tetragonal sodium tetrafluoroaurate (P4/mmm) by LDA → unit cell volume 108.0 Å³, number of formula units Z 1
Fr2LuAgBr6 (Fm-3m) by r2SCAN+D3(BJ)-ATM → unit-cell volume (Z = 4) 1388 Å³
orthorhombic MoPt$_3$ (Pmmm) by MEAM (force field) → volume of the conventional unit cell (4 atoms) 59.58 Å³, volume per atom 14.90 Å³
monoclinic Au$_2$As$_2$P (C2/m) by GGA-PBEsol → unit cell volume (Z = 4) 417.9 Å³
trigonal AlSi$_6$ (P$\bar{3}$m1) by r²SCAN → conventional cell volume 283.6 Å³, number of formula units Z 2
WRu3 (Pmmn) by r²SCAN → volume of the unit cell 112.5 Å³, number of formula units Z 2
trigonal YLiOTe (P3m1) by GGA-PBE → volume of the conventional unit cell 86.12 Å³, number of formula units Z 1
Ag2AlGaTe4 (I-4) by r²SCAN → cell volume 489.1 Å³, number of formula units Z 2, volume per atom 30.57 Å³
CaC2 (Pa-3) by r²SCAN → unit cell volume 198.2 Å³, number of atoms in the cell 12
elemental silver by GGA-PBEsol → cell volume (4 atoms) 66.63 Å³
cubic CsCu$_3$HfSe$_4$ (P$\bar{4}$3m) by GGA-PBEsol → cell volume (Z = 1) 253.2 Å³
cubic ScHfRuNi (F$\bar{4}$3m) by MACE-MPA-0 (machine-learned potential) → unit-cell volume 262.0 Å³, number of atoms in the cell 16
triclinic LiYI$_4$ (P$\bar{1}$) by r2SCAN+D3(BJ) → unit cell volume 889.4 Å³, number of formula units Z 4
triclinic HfZrPdS$_6$ (P1) by r2SCAN+D3(BJ) → unit cell volume 184.8 Å³, number of formula units Z 1
NbAg (P4/mmm) by r2SCAN-L → conventional cell volume (2 atoms) 35.10 Å³
orthorhombic HgBePO$_4$ (Pna2$_1$) by r²SCAN → cell volume (28 atoms) 341.0 Å³
tetragonal YThP$_2$ (P4/nmm) by r²SCAN → conventional cell volume 193.8 Å³, number of atoms in the cell 8, volume per atom 24.23 Å³
triclinic FeVMoO$_7$ (P$\bar{1}$) by PBE+U → volume of the conventional unit cell (20 atoms) 299.4 Å³
monoclinic K$_2$NdSmS$_4$ (P2/m) by r2SCAN+rVV10 → cell volume V 216.2 Å³, number of formula units Z 1, volume per atom 27.03 Å³
tetragonal Zn$_4$S$_3$Se (P$\bar{4}$m2) by r2SCAN+D3(BJ) → unit cell volume 160.1 Å³, number of atoms in the cell 8, volume per atom 20.01 Å³
rhombohedral Cd$_2$InBiO$_6$ (R3) by PBE0+SOC → conventional cell volume (hexagonal axes) 395.2 Å³, number of formula units Z 3
triclinic InGa$_3$S$_4$Te$_2$ (P1) by HSE → unit-cell volume 274.6 Å³, number of formula units Z 1, volume per atom 27.46 Å³
cubic Be$_4$SeO$_3$ (P$\bar{4}$3m) by LDA → cell volume V (Z = 1) 71.52 Å³
orthorhombic rubidium difluorophosphate (Pnma) by r²SCAN → cell volume V 402.2 Å³, number of formula units Z 4, volume per atom 16.76 Å³